Computed values

According to r²SCAN+rVV10, P8S3 in R3 has a total magnetization per formula unit of 0.00 Bohr magnetons. According to TM, MnFeAl4 in P4/mmm (remark: other calculations of this phase find no net moment) has a total magnetic moment of 0.99 μB per formula unit. According to r²SCAN+rVV10, BiScO4 in P-1 has a total magnetic moment of 0.00 μB/formula unit. At the r²SCAN level, FeRhAl2 in P4/mmm shows a net moment of 0.00 μB/formula unit. At the r²SCAN level, Cs2Sr2NpO6 in C2/m shows a total spin moment of 1.00 μB/formula unit. At the r²SCAN level, Ca2HgO3 in Amm2 shows a magnetic moment of 0.00 μB/formula unit. At the HSE06 level, MnRhCoSi in F-43m shows a net magnetic moment of 5.10 μB per formula unit. At the r²SCAN+rVV10 level, TlAsTe2 in R3m shows a total magnetic moment of 0.00 μB/formula unit. According to r²SCAN+rVV10, Os3Ge4As3 in Im-3m has a net magnetic moment of 0.00 μB/formula unit. At the r²SCAN level, LuAlCO in R-3m shows a total magnetization per formula unit of 0.00 Bohr magnetons. At the r²SCAN level, Rb2Pb(CO3)2 in R-3m shows a net magnetic moment of 0.00 μB/formula unit. At the r²SCAN+rVV10 level, NbF4 (niobium(IV) fluoride) in Immm shows a magnetic moment of 0.00 μB per formula unit. At the r²SCAN level, Pb2U3O11 in Cm shows a magnetic moment per formula unit of 0.00 μB. At the r²SCAN level, Na4Mn4P3N in P4mm shows a total spin moment of 0.00 μB per formula unit. According to r²SCAN+rVV10, Sr2YSbO6 in Fm-3m has a net magnetic moment of 0.00 μB per formula unit. According to r²SCAN, C15 ScNi2 has a net magnetic moment of 0.00 μB per formula unit. According to r²SCAN+U, Ba5Co5O14 in C2 (remark: the magnetic order is undecided) has a magnetic moment of 9.00 μB/formula unit. According to r²SCAN, La3Po4 in I4_1/amd (remark: the magnetic order is undecided) has a total spin moment of 0.74 μB per formula unit. According to r²SCAN, Mg3InN in Pm-3m has a total magnetic moment of 0.00 μB per formula unit. At the r²SCAN level, HoZrCo4 in F-43m (remark: 4f moments left out) shows a total magnetic moment of 3.57 μB per formula unit. At the r²SCAN level, Mg3Al14O24 in Cm shows a total magnetic moment of 0.00 μB/formula unit. At the r²SCAN level, CsPd2Cu4P2 in P4/mmm shows a total magnetic moment of 0.00 μB/formula unit. According to PBE, Mn2ZnAl in P4/mmm (remark: other calculations of this phase find no net moment) has a magnetic moment per formula unit of 5.18 μB. At the r²SCAN level, Na5Ag2F8 in Immm shows a magnetic moment per formula unit of 0.00 μB. At the PBEsol level, TiN (titanium(III) nitride) in P-6m2 (remark: doubtful) shows a magnetic moment of 0.41 μB per formula unit. At the PBEsol level, Sr2MnTaO6 in Fm-3m (remark: another spin order may be lower) shows a total spin moment of 2.0 μB per formula unit. According to r²SCAN, Sr(OH)Br (strontium hydroxide bromide) in C2/m has a total spin moment of 0.00 μB/formula unit. According to PBEsol+SOC, EuOF in R-3m (remark: other calculations of this phase find no net moment) has a magnetic moment of 5.96 μB per formula unit. At the PBEsol level, Ba3Fe2SnO9 in P-3m1 shows a net magnetic moment of 7.95 μB per formula unit. According to PBEsol, L10 CoNi in P4/mmm has a magnetic moment of 2.29 μB/formula unit. According to r²SCAN+rVV10, Al10As4S9 in R3 has a total spin moment per formula unit of 0.00 μB. At the r²SCAN level, ReSbO6 in P2_1/m shows a net moment per formula unit of 0.00 μB.